Simulation summary

At the r2SCAN with spin–orbit coupling level, C9H12O4 (P-1) shows a valence spin splitting of 0.00 meV, a valence spin splitting coefficient α of 0.00 eV Å, a conduction spin splitting of 0.00 meV and a conduction spin splitting coefficient α of 0.00 eV Å. At the r2SCAN with spin–orbit coupling level, Br3 In1 (R-3) shows a valence spin splitting of 0.00 meV, a valence spin splitting coefficient α of 0.00 eV Å, a conduction spin splitting of 0.00 meV and a conduction spin splitting coefficient α of 0.00 eV Å. At the r2SCAN with spin–orbit coupling level, Ge1 La2 Mo1 O8 (I-4) shows a valence spin splitting of 6 meV and a conduction spin splitting of 0.00 meV. At the r2SCAN with spin–orbit coupling level, F6 Hg1 Rb2 Zn1 (Fm-3m) shows a valence spin splitting of 0.00 meV, a valence spin splitting coefficient α of 0.00 eV Å, a conduction spin splitting of 0.00 meV and a conduction spin splitting coefficient α of 0.00 eV Å. According to r2SCAN with spin–orbit coupling, C18H14N2 (P21) has a valence spin splitting of 0.00 meV and a conduction spin splitting of 0.00 meV. According to r2SCAN with spin–orbit coupling, Na4GeSe4·14H2O (C2) has a valence spin splitting of 55 meV and a conduction spin splitting of 0.00 meV. According to r2SCAN with spin–orbit coupling, Li6SnI8 (Fm-3m) has a valence spin splitting of 0.00 meV, a valence spin splitting coefficient α of 0.00 eV Å, a conduction spin splitting of 0.00 meV and a conduction spin splitting coefficient α of 0.00 eV Å. According to r2SCAN with spin–orbit coupling, Au1 Rb1 S3 Si1 (C2/m) has a valence spin splitting of 0.00 meV, a valence spin splitting coefficient α of 0.00 eV Å, a conduction spin splitting of 0.00 meV and a conduction spin splitting coefficient α of 0.00 eV Å. According to r2SCAN with spin–orbit coupling, Cl4 Na1 Nb1 O1 (C2) has a valence spin splitting of 1 meV and a conduction spin splitting of 0.00 meV. According to r2SCAN with spin–orbit coupling, Ca1 Cl6 Cs1 Ir1 (P312) has a valence spin splitting of 17 meV and a conduction spin splitting of 6 meV. According to r2SCAN with spin–orbit coupling, N5 Np1 Th2 (C2/c) has a valence spin splitting of 0.00 meV, a valence spin splitting coefficient α of 0.00 eV Å, a conduction spin splitting of 0.00 meV and a conduction spin splitting coefficient α of 0.00 eV Å. At the r2SCAN with spin–orbit coupling level, ilmenite-type LiTaO3 (R-3) shows a valence spin splitting of 0.00 meV, a valence spin splitting coefficient α of 0.00 eV Å, a conduction spin splitting of 0.00 meV and a conduction spin splitting coefficient α of 0.00 eV Å. At the r2SCAN with spin–orbit coupling level, Ba3 H9 Li2 Na1 (P-3m1) shows a valence spin splitting of 0.00 meV, a valence spin splitting coefficient α of 0.00 eV Å, a conduction spin splitting of 0.00 meV and a conduction spin splitting coefficient α of 0.00 eV Å. According to r2SCAN with spin–orbit coupling, Cs2 S6 Sb2 U1 (C2/m) has a valence spin splitting of 0.00 meV, a valence spin splitting coefficient α of 0.00 eV Å, a conduction spin splitting of 0.00 meV and a conduction spin splitting coefficient α of 0.00 eV Å. At the r2SCAN with spin–orbit coupling level, Bi2 Cl9 Cs3 (P-3m1) shows a valence spin splitting of 0.00 meV, a valence spin splitting coefficient α of 0.00 eV Å, a conduction spin splitting of 0.00 meV and a conduction spin splitting coefficient α of 0.00 eV Å.